Computed values

When the interface of SiC with Si3N4 is measured, the valence band offset is 0.6 eV (SiC's edge is the higher, film, 6H-SiC (0001) with graphene interlayer, XPS). Calculations on amorphous Si3N4 on 4H-SiC(0001) with r2SCAN with dielectric-dependent hybrid r2SCAN band edges (remark: this method missed its lab check) yield a hole barrier of 0.56 eV and a photoemission threshold of 4.25 eV.
Calculations on a Tc3Os gate electrode on Al2O3 with r2SCAN with HSE06 band edges (remark: a learned potential made the glass; doubtful) yield a hole barrier of 4.218 eV.
With r2SCAN with hybrid band edges, we obtain for amorphous TiO2 on monolayer MoS2 (remark: a learned potential made the glass; this method failed its lab check) a hole barrier of 2.103 eV.
With r2SCAN with hybrid band edges, we obtain for amorphous Lu0.9Ti0.1O1.55 on GaN (remark: a learned potential made the glass) a hole barrier of 1.101 eV.
With r2SCAN with HSE06 band edges, we obtain for Er2Pt on top of SiGe(100) (remark: this method failed its lab check; 4f levels left out) a hole barrier of 0.77 eV.
With r2SCAN with HSE06 band edges, we obtain for a crystalline Zr3MoC4 gate electrode on HfO2, with 2 O/nm² at the interface (remark: a learned potential made the glass; doubtful) a hole barrier of 4.353 eV.
Calculations on Al3Zr on amorphous HfSiO4 with r2SCAN with HSE06 band edges (remark: a learned potential made the glass; doubtful) yield a hole barrier of 4.937 eV.
Calculations on a Nb0.9Sc0.1O2.4 gate dielectric on GaN with r2SCAN with hybrid band edges (remark: a learned potential made the glass) yield a hole barrier of 1.227 eV.
With r2SCAN+rVV10 with HSE06 band edges, we obtain for CsCl-type TbZn(110) on an orthorhombic SnS(100) substrate (remark: this method failed a lab check: a barrier's change between two metals on one substrate; 4f levels left out) a hole barrier of 1.00 eV.
With r2SCAN+rVV10 with HSE06 band edges, we obtain for single-layer BiOI in contact with HfSiS (remark: this method failed a lab check: a barrier's change between two contacts, against spectra) a hole barrier of 2.065 eV.
With r2SCAN with HSE06 band edges, we obtain for AlW on amorphous HfO2 (remark: a learned potential made the glass; doubtful) a hole barrier of 4.21 eV.
Calculations on an AuHf gate electrode on SiO2 with r2SCAN with HSE06 band edges (remark: a learned potential made the glass; doubtful) yield a hole barrier of 5.06 eV.
With r2SCAN+rVV10 with HSE06 band edges, we obtain for P21/c Co2Al9(101) on P-3m1 Ge2Sb2Te5(0001) (remark: this method failed a lab check: a barrier's change between two metals on one substrate) a hole barrier of 0.33 eV.
With r2SCAN with HSE06 band edges, we obtain for a Pt3Ir gate electrode on HfSiO4 (remark: a learned potential made the glass; doubtful) a hole barrier of 3.418 eV.
With r2SCAN with HSE06 band edges, we obtain for a crystalline HfNbN2 gate electrode on HfO2, with 2 O/nm² at the interface (remark: a learned potential made the glass; doubtful) a hole barrier of 3.938 eV.
Calculations on amorphous La0.5Y0.5O0.91N0.39 on GaN with r2SCAN with hybrid band edges (remark: a learned potential made the glass) yield a hole barrier of -0.515 eV.
With r2SCAN with HSE06 band edges, we obtain for a crystalline HfLu gate electrode on ZrO2, with 4.5 O/nm² at the interface (remark: a learned potential made the glass; doubtful) a hole barrier of 4.39 eV.
Calculations on Pnma NiGe(001) on R-3m Bi2Se3(0001) with r2SCAN+rVV10 with HSE06 band edges (remark: this method failed a lab check: a barrier's change between two metals on one substrate) yield a hole barrier of 1.13 eV.
Calculations on an Al2O3 gate dielectric on InSb(100) with r2SCAN with hybrid band edges (remark: a learned potential made the glass; this method failed its lab check) yield a hole barrier of 3.55 eV and a photoemission threshold of 3.57 eV.
With r2SCAN with HSE06 band edges, we obtain for La on top of InAlAs2(001) (remark: this method failed a lab check: a barrier's change between two contacts on one III–V crystal; this method failed a lab check: a barrier's change between two nitrides or other such compounds on Si or Ge) a hole barrier of 1.35 eV.
Calculations on a Ti3Ir gate electrode on ZrO2 with r2SCAN with HSE06 band edges (remark: a learned potential made the glass; doubtful) yield a hole barrier of 4.202 eV.
With r2SCAN with HSE06 band edges, we obtain for an In3Al gate electrode on Al2O3 (remark: a learned potential made the glass; doubtful) a hole barrier of 4.595 eV.
Calculations on Er3Si5 on AlGaN2(000-1) with r2SCAN with HSE06 band edges (remark: this method failed its lab check; 4f levels left out) yield a hole barrier of 3.22 eV.
With r2SCAN+rVV10 with HSE06 band edges, we obtain for monolayer Bi2Se3 on Os(0001) (remark: the sheet didn't stay whole; this method failed a lab check: a barrier's change between two contacts, against spectra) a hole barrier of 1.237 eV.
Calculations on a crystalline Ti3Ir gate electrode on ZrO2, with 2 O/nm² at the interface with r2SCAN with HSE06 band edges (remark: a learned potential made the glass; doubtful) yield a hole barrier of 4.239 eV.
Calculations on amorphous Si0.7La0.3O1.13N0.48 on 4H-SiC with r2SCAN with hybrid band edges (remark: a learned potential made the glass) yield a hole barrier of 0.601 eV.
Calculations on single-layer BiOBr in contact with Mo(110) with r2SCAN+rVV10 with HSE06 band edges (remark: this method failed a lab check: a barrier's change between two contacts, against spectra) yield a hole barrier of 3.75 eV.
Calculations on a PtV gate electrode on SiO2 with r2SCAN with HSE06 band edges (remark: a learned potential made the glass; doubtful) yield a hole barrier of 4.744 eV.
Calculations on fcc Au(110) on a sillenite Bi12SiO20(110) substrate with r2SCAN+rVV10 with HSE06 band edges (remark: this method failed a lab check: a barrier's change between two metals on one substrate) yield a hole barrier of 2.35 eV.
Calculations on crystalline Ta3WN4 on amorphous ZrO2 with 7 O/nm² between them with r2SCAN with HSE06 band edges (remark: a learned potential made the glass; doubtful) yield a hole barrier of 2.905 eV.
Calculations on Sn on top of InAlP2(001) with r2SCAN with HSE06 band edges (remark: this method failed a lab check: a barrier's change between two contacts on one III–V crystal; this method failed a lab check: a barrier's change between two nitrides or other such compounds on Si or Ge) yield a hole barrier of 1.30 eV.
Calculations on ErAu on β-Ga2O3(100) with r2SCAN with HSE06 band edges (remark: this method failed its lab check; 4f levels left out) yield a hole barrier of 4.15 eV.